| formula | space group | functional | remark | result |
|---|---|---|---|---|
| Mg$_2$FeRuO$_6$ | R3 | r2SCAN+U | - | site magnetic moment (max.) 3.85 Bohr magnetons; saturation magnetization 0.23 T; E(lowest non-FM order) − E(FM) -183 meV per magnetic atom |
| BaSrTiF6 | Pbcn | r2SCAN+U | the magnetic order is undecided | site magnetic moment (max.) 1.38 Bohr magnetons; saturation magnetization 0.16 T; E(lowest non-FM order) − E(FM) 0.0 meV per magnetic atom |
| Ca2Ag(PO4)2 | P-1 | DFT-r2SCAN | - | site magnetic moment (max.) 0.44 Bohr magnetons; saturation magnetization 0.00 T; E(lowest non-FM order) − E(FM) -43 meV per magnetic atom |
| Tb$_4$ZnSi$_3$ | Pmm2 | DFT-r2SCAN | 4f moments left out; the magnetic order is undecided | site magnetic moment (max.) 0.13 Bohr magnetons; saturation magnetization 0.07 T; abs(P(E$_F$)) 24 % |
| CuRuO3 | R-3m | r2SCAN+U | the magnetic order is undecided | site magnetic moment (max.) 1.29 Bohr magnetons; abs(P(E$_F$)) 76 %; E(lowest non-FM order) − E(FM) -43 meV per magnetic atom |
| RuV$_2$O$_5$ | P2/c | DFT-HSE06 | the magnetic order is undecided | site magnetic moment (max.) 1.48 Bohr magnetons; saturation magnetization 0.42 T; E(lowest non-FM order) − E(FM) 0.0 meV per magnetic atom |
| Ca$_2$NiAg | P4/mmm | DFT-r2SCAN | the magnetic order is undecided | site magnetic moment (max.) 0.42 Bohr magnetons; saturation magnetization 0.00 T; abs(P(E$_F$)) 0.00 %; E(lowest non-FM order) − E(FM) -2 meV per magnetic atom |
| ZnCr2Te4 | Fd-3m | DFT-r2SCAN | - | site magnetic moment (max.) 3.14 Bohr magnetons; saturation magnetization 0.38 T; E(lowest non-FM order) − E(FM) 11 meV per magnetic atom |